Computed values

At the r²SCAN, from the optical spectrum level, the hafnium selenide Hf2Se (No. 58) shows a Drude plasma frequency of 2.70 eV.
According to r²SCAN, from the optical spectrum, the scandium aluminum nitride ScAl5N5 (No. 156) has a Drude plasma frequency of 2.01 eV.
According to r²SCAN, from the optical spectrum, WNi4 (I4/m) has a Drude plasma frequency of 3.29 eV.
At the r²SCAN+rVV10, from the optical spectrum level, LiSb4Te7 (P-3m1) shows a Drude plasma frequency of 1.69 eV.
According to r²SCAN, from the optical spectrum, T2-phase Ta5GeB2 (wavelength: 633, thickness: 10) has a Drude plasma frequency of 3.56 eV.
According to r²SCAN, from the optical spectrum, δ-NiIn (No. 221) has a Drude plasma frequency of 6.97 eV.
At the r²SCAN, from the optical spectrum level, RaNbO3 (Pm-3m) shows a Drude plasma frequency of 4.55 eV.
At the r²SCAN+rVV10, from the optical spectrum level, the yttrium manganese telluride YMnTe4 (No. 129) shows a Drude plasma frequency of 4.88 eV.